Calculated properties

crystal & symmetry & system & functional & electron mobility at 900 K (AMSET) [cm2/V·s] & second-best-axis μn at 900 K computed with AMSET [cm2/V·s] & POP share of the total electron scattering rate at 900 K (pure crystal) [%] & Fröhlich scattering rate for electrons in the pristine material at 900 K [per ps] & electron drift mobility μ computed using AMSET at a carrier density of 10¹⁹ cm⁻³ and 900 K [cm2/V·s] & AMSET n-type conductivity at 900 K for n = 10¹⁹ cm⁻³ [S/cm] \\
\hline
MgCd3Te8 & R-3 & temperature: 900, bands: hse06, carriers: electrons, doping: 19 & AMSET without the carriers' screening of phonons (r²SCAN's bands fitted to HSE06's, with spin-orbit coupling) & 12 & 11 & 95 & 207.6 & 11 & 18 \\